First-principles data

## hexagonal Ta4Rh3 [P6/mmm]
r2SCAN results
electric field gradient V_zz at Rh: 2.92 ×10²¹ V/m²
asymmetry parameter of the electric field gradient at Rh: 0.51

## tetragonal MnCo2Ru [P4/mmm]
r²SCAN with spin–orbit coupling results
spin part of the magnetisation: 0.20 T

## tetragonal Pb2AlNbO6 [P4/mmm]
PBEsol results
bulk modulus B: 186 GPa

## La4AsSe7 [P-4m2]
HSE06 results
ΔE_f: -1.9 eV atom⁻¹